compound, space group, method, result
Be2 Hg1 Te3, Cc, HSE06, calculated least direct gap 2.29 eV; density 6.42 g/cm³; energy above competing phases 35 meV/atom
C18H13AuFP, P-1, r²SCAN+rVV10, hole mass (at 19° from the normal to the bc plane) 7.9 m_e; hole mass (at 18° from [11−1]) 22 m_e; hole mass (at 16° from the normal to the ab plane) 46 m_e
TiZrS3Se, Cm, r²SCAN+rVV10, energy of formation -1.6 eV per atom
Fe1 H6 Rb3, Fm-3m, HSE06, volume 16 Å³ per atom